DFT results

Sn$_{2}$Pt$_{2}$Y in I4/mmm, no. 139
functional: PET-OMat-S (machine-learned potential)
unit cell volume: 226.4 Å³
number of formula units Z: 2